Computed values

ZnSe [F-43m, no. 216], with the lattice vectors of ZnS by PBE0@PBE => calculated band gap 3.85 eV [expt.: unstrained ZnSe (phase not stated): band gap 2.7 eV (300 K, direct; zincblende and wurtzite not distinguished)]
BeTe [F-43m, no. 216] by HSEsol => calculated band gap 2.55 eV [expt.: band gap 2.8 eV]
zinc-blende ZnO, -2% (001) biaxial strain by r²SCAN => calculated band gap 1.09 eV [expt.: unstrained ZnO (zinc blende, F-43m): band gap 3.27 eV]
Re3TeSe4 [P-1, no. 2] by HSE => calculated band gap 0.54 eV
PtSnS [P2_13, no. 198], strained +1.12% in shear between [110] and [001] by HSE06@PBE => calculated band gap 1.08 eV
Zn2STe [P3m1, no. 156], +3% (0001) biaxial strain by GGA-PBE => calculated band gap 0.32 eV [expt.: unstrained ZnS0.5Te0.5 (alloy): band gap 2.36 eV]
Mn3InO4 [P-43m] by r²SCAN => calculated band gap 0.00 eV
W3Ir [Pm-3n, no. 223] by r²SCAN => calculated band gap 0.00 eV [expt.: W3Ir (phase not stated): band gap 0 eV (a metal, no gap)]
Li3Sc(BO3)2 [P-3, no. 147] by HSE => calculated band gap 6.97 eV
InAl2P3 [Imm2, no. 44] by HSE => calculated band gap 2.20 eV
Ba2B3O4F5 [P2_1, no. 4] by DD-r2SCANH with spin-orbit coupling => calculated band gap 11.37 eV
Th3N2S2F2 [I-4m2, no. 119] by vdW-DF3-opt2 => calculated band gap 1.25 eV
SnPo2 [P-3m1, no. 164] by r²SCAN => calculated band gap 0.00 eV
HfSi2O6 [C222, no. 21] by HSE06@PBE => calculated band gap 6.64 eV
Pt4TeS3 [I-42m, no. 121] by r²SCAN => calculated band gap 0.55 eV
OsTeS [P2_13, no. 198] by vdW-DF3-opt2 => calculated band gap 0.07 eV